Computed values

| formula | space group | case | functional | remark | result |
|---|---|---|---|---|---|
| FeBeN2 | I-42d | - | r2SCAN | - | max. atomic moment 2.49 μ_B; magnetization 0.00 T; spin polarization ratio at the Fermi energy (absolute value) 0.00 %; FM stabilisation energy against the most favourable competing order -183 meV per magnetic atom |
| GaOCl | Pca2_1 | - | HSE06+D3 | - | ΔEf -1.70 eV per atom |
| Bi3Sc5 | Pnma | - | r2SCAN | - | n(Sc 3d) per atom summed over filled states 1.9; band center ε_3d − EF of occupied Sc states -1.60 eV; n(Bi 6s) per atom summed over filled states 1.6; band center ε_6s − EF of occupied Bi states -11.65 eV; n(Bi 6p) per atom summed over filled states 4.0; band center ε_6p − EF of occupied Bi states -3.26 eV |
| (100) Cu2GeTe2Se surface | Cmc2_1 | - | r²SCAN+rVV10 | - | E_surf 0.36 J/m² |
| FeMgTlCl5 | C2/c | - | r²SCAN+U+rVV10 shifted to the HSE06 gap | - | lowest photon energy with direct absorption coefficient α_dir ≥ 1 μm⁻¹ 4.04 eV; calculated absorption onset relative to the band gap 0.39 eV; lowest photon energy with direct absorption coefficient α_dir ≥ 10 μm⁻¹ 5.69 eV; direct optical absorption coefficient α at λ = 589 nm 0.00 per μm; theoretical maximum power conversion efficiency of a 0.5 μm thick solar cell from direct absorption 0.1 % |
| SnSc4Se3 | Cmmm | -2.25% biaxial strain in the (010) plane | HSE06 | - | calculated energy band gap 0.00 eV |
| Al2CeLaO6 | R32 | - | r²SCAN+U | - | minimum aluminum–oxygen bond distance d_min 1.90 angstrom; minimum cerium–oxygen bond distance d_min 2.49 angstrom; minimum lanthanum–oxygen bond distance d_min 2.51 angstrom |
| Fe2OF3 | C2 | - | r²SCAN+U | - | magnetization 0.17 T |
| (011) Ti6Ge5 surface | Ibam | - | r2SCAN | - | E_surf 1.69 J/m² |
| ZrSc2Ag2S6 | P-31m | electrons as charge carriers | r²SCAN + spin-orbit coupling | The undoped crystal's own electrons and holes change the coefficient by 10 μV/K or more up to 10¹⁸ per cm³ at 900 K, and the second set's often at heavier doping and lower temperature too. Those values hang on the gap, and on giving electrons and holes the same relaxation time. r2SCAN usually makes a gap too narrow. HSE06 gives these bands a gap of 1.69 eV | S (600 K, doping 1e+18 cm⁻³) -650 μV/K; S (600 K, doping 1e+19 cm⁻³) -452 μV/K; S (600 K, doping 1e+20 cm⁻³) -260 μV/K; S (600 K, doping 1e+21 cm⁻³) -100 μV/K |
| crystalline Hf3WC4 on amorphous ZrO2 | - | - | r²SCAN with HSE06 band edges | a learned potential made the glass; doubtful | Schottky barrier to the valence band 3.83 eV |
| NaLiCd2Cl6 | R3 | - | HSE06 | - | calculated energy band gap 4.48 eV |
| SnLaOTe2 | P4/nmm | - | r²SCAN+rVV10 | - | bare intraband plasma frequency ħω_p 3.67 eV; smallest eigenvalue of the unscreened plasma frequency tensor 0.17 eV; lowest bulk plasmon energy 14.36 eV; solar absorptance of an opaque sample 62 %; visible light transmittance of a 10 nm film 42 %; hyperbolic bandwidth 0.65 eV |
| Li3Fe3O8 | C2/m | - | r²SCAN+U | - | ΔEf -1.57 eV per atom |
| Al5GaSb5As | Cm | - | PBEsol | - | calculated smallest direct gap 0.829 eV |
| Si3C | Imm2 | -3% biaxial strain in the (001) plane | LDA | - | atomic volume 13.8 Å3/atom |
| ZrNi2O5 | P-1 | - | r²SCAN+U | - | ΔEf -1.81 eV per atom |
| Pt8CoFe2 | C2/m | - | r2SCAN | - | ΔEf -0.21 eV per atom |
| In4NP3 | P3m1 | - | PET-MAD-S 1.6 (machine-learned potential) | - | atomic volume 23.0 Å3/atom |
| C7H8MnO7 | P3_221 | - | r²SCAN+rVV10 | - | main component Vzz of the EFG tensor at Mn -5.65 ×10²¹ V/m²; quadrupole asymmetry parameter for manganese 0.01; modulus of the manganese nuclear quadrupole coupling e²Qq/h 45.1 MHz; highest pure quadrupole resonance frequency of manganese 13.5 MHz |
| Mg2PN3 | Cmc21 | - | HSE06+BSE | - | exciton binding energy (lowest direct state) 0.621 eV; refractive index at 589 nm including excitonic effects 2.141 |
| Os3Ba2KO12 | R-3m | - | r2SCAN | - | net magnetic moment μ 0.06 μB per atom |
| Ca5Mg3Cl16 | Cm | - | r²SCAN+rVV10 | - | calculated min. direct gap 5.86 eV |
| Bi2Ra3O6 | I4/mmm | - | r2SCAN | - | mass per unit volume 8.87 g/cm^3; energy relative to competing phases 0 meV atom⁻¹; E_coh 4.47 eV per atom |
| Cu2MgS2 | R-3m | - | PBEsol | - | ΔEf -0.63 eV per atom |
| KMn2Cl6 | C2/m | - | r²SCAN+U+rVV10 | - | E above hull 32 meV atom⁻¹; mass per unit volume 2.52 g/cm^3 |
| RhPa2C2 | I4/mmm | - | r2SCAN | - | average interband ε₂ between 800 and 2500 nm 18 |
| SrCs2H4 | I4/mmm | - | HSE06 | - | calculated energy band gap 3.84 eV |
| Bi2YSr | R-3m | - | r²SCAN+rVV10 | - | atomic volume 34.8 Å3/atom |
| Ni2BaGe2 | Pnma | - | r2SCAN | - | shear modulus 35.3 GPa; Young's modulus E 89.8 GPa; Poisson's ratio 0.27; mass per unit volume 6.48 g/cm^3; bulk modulus 61.6 GPa; universal elastic anisotropy index 0.78 |
| h-BN | P6_3/mmc | Ti in an interstitial position (Ti_i) | r²SCAN+rVV10 with HSE06 band edges | - | charge-state transition level (+1/+2) referenced to the VBM 1.45 eV; charge-state transition level (+1/+2) under the CBM 4.07 eV; charge-state transition level (0/+1) referenced to the VBM 3.86 eV; charge-state transition level (0/+1) under the CBM 1.66 eV; charge-state transition level (-1/0) referenced to the VBM 4.71 eV; charge-state transition level (-1/0) under the CBM 0.80 eV |
| GaNiLa2C | P4/mmm | - | r²SCAN+rVV10 | - | atomic volume 21.1 Å3/atom |